Calculated properties

compound, symmetry, case, method, remark, result
pyrite-type MgSe2, Pa-3, "N on Se's site, in the growth that favours it most", r2SCAN with HSE06 band edges, further charges may be stable, formation energy with Fermi level in mid gap 3.34 eV
Ba5 O10 Ta2, "Cmc21, No. 36", -, r2SCAN, -, energy above hull 5 meV/atom; cohesive energy 6.38 eV/atom; density 6.88 g/cm³; formation energy with spin-orbit coupling -3.171 eV/atom